C4 Hf1 Ta5 [C2/m, no. 12] / r2SCAN / interband ε2 (0.5 eV) 45 / interband ε2 (0.75 eV) 36 / interband ε2 (1 eV) 29 / interband ε2 (1.25 eV) 26 / interband ε2 (1.5 eV) 25 / interband ε2 (2 eV) 19
Sc2TeS2 [Immm], holes / HSE06 with spin–orbit coupling / Seebeck coefficient at 300 K (doping 1e+18 per cm³) 373 μV/K / Seebeck coefficient at 300 K (doping 1e+19 per cm³) 187 μV/K / Seebeck coefficient at 300 K (doping 1e+20 per cm³) 61 μV/K / Seebeck coefficient at 300 K (doping 1e+21 per cm³) 34 μV/K